Simulation summary

HSE06 run on trigonal CaSiTeO6 (P312), (11-20)-oriented surface, O termination above O and O, from the bulk band edges finished: surface ionization potential = 9.1 eV
HSE06 run on Sb2OS2 (Cmc21), (110) surface, 14.8 Å film finished: surface ionization potential = 6.1 eV
HSE06 run on rhombohedral KAsF6 (R-3), (14-50)-oriented surface, F termination above F, F and KAs, from the bulk band edges finished: surface ionization potential = 11.5 eV
HSE06 run on orthorhombic Eu2PdH4 (Pnma), (001)-oriented surface, Eu termination above 2 H, from the bulk band edges finished: surface ionization potential = 2.6 eV